compound & symmetry & theory & remark & result \\
\hline
Zr$_8$Zn$_2$GaPd & #89 & r2SCAN & - & volume of the conventional unit cell 241.7 Å³; number of atoms in the cell 12 \\
quartz-type GeO$_2$ & - & PBEsol & - & volume of the conventional unit cell 121.9 Å³; number of atoms in the cell 9; volume per atom 13.55 Å³ \\
YAgIn2 & P4/mmm & r2SCAN & - & volume of the conventional unit cell (4 atoms) 92.48 Å³ \\
HfPtAu$_7$ & #44 & PBEsol & - & volume of the conventional unit cell (18 atoms) 307.9 Å³ \\
HgTe & #216 & Stillinger-Weber (force field) & - & volume of the conventional unit cell 269.6 Å³; number of atoms in the cell 8 \\
SnO$_2$ & #194 & AM05 & - & volume of the conventional unit cell (Z = 4) 346.0 Å³ \\
Ni$_4$Au & #12 & HSE06 & doubtful: the cell isn't fully relaxed & volume of the conventional unit cell 130.6 Å³; number of formula units Z 2 \\
OsMo$_2$Te$_4$ & #2 & r2SCAN+rVV10 & - & volume of the conventional unit cell (Z = 2) 355.9 Å³; volume per atom 25.42 Å³ \\
ordered Ge$_{1.5}$Si$_{1.5}$N$_4$ & #6 & PET-MAD-S 1.6+D3(BJ) (machine-learned potential) & - & volume of the conventional unit cell 157.2 Å³; number of atoms in the cell 14; volume per atom 11.23 Å³ \\
Ca$_4$HfSi$_4$O$_{14}$·5H$_2$O & #1 & r2SCANh & - & volume of the conventional unit cell 382.3 Å³; number of atoms in the cell 38 \\
MgCdSe2 & P4/mmm & vdW-DF3-opt2 & - & volume of the conventional unit cell 86.78 Å³; number of formula units Z 1 \\
ZrPdSn & F-43m & PBEsol & - & volume of the conventional unit cell (12 atoms) 251.2 Å³; volume per atom 20.93 Å³ \\